Computed values

| Formula | Symmetry | System | Theory | Remark | Result |
|---|---|---|---|---|---|
| C<sub>14</sub>H<sub>8</sub>Cu<sub>2</sub>N<sub>6</sub>O | C2/c | - | r2SCAN+rVV10 shifted to the HSE06 gap | - | calculated absorption onset energy minus bandgap 0.12 eV; direct absorption coefficient at 589 nm 2.8 per μm; ideal solar cell efficiency for a 0.5 μm thick absorber with direct absorption only 19.9 % |
| lithium rhodium hydride Li<sub>3</sub>RhH<sub>4</sub> | Cmcm | electrons as charge carriers | r2SCAN+SOC | The undoped crystal's own electrons and holes change the coefficient by 10 μV/K or more up to 10¹⁹ per cm³ at 600 K and up to 10¹⁹ at 900 K, and the second set's often at heavier doping and lower temperature too. Those values hang on the gap, and on giving electrons and holes the same relaxation time. r2SCAN usually makes a gap too narrow. HSE06 gives these bands a gap of 1.00 eV | thermopower at 300 K for a doping level of 1e+18 cm⁻³ -454 μV K⁻¹; thermopower at 300 K for a doping level of 1e+19 cm⁻³ -262 μV K⁻¹; thermopower at 300 K for a doping level of 1e+20 cm⁻³ -110 μV K⁻¹; thermopower at 300 K for a doping level of 1e+21 cm⁻³ -44 μV K⁻¹ |